We ran HSE on the point defect Co<sub>i</sub> in amorphous TiO<sub>2</sub> (averaged over sites) (remark: this method failed its lab check; a learned potential made the glass) and found that its Hubbard correlation energy U_eff of the center with charge +2 is 2.20 eV.